First-principles data

At the RPBE level, the (010) surface of NdAg6Zn6 in Immm shows an adsorption energy of intact O2 (RPBE) of -2.50 eV.